DFT results

WAu [No. 221] was studied in r2SCAN meta-GGA, where its cell volume V equals 33.19 Å³, its number of atoms in the cell equals 2 and its volume per atom equals 16.60 Å³.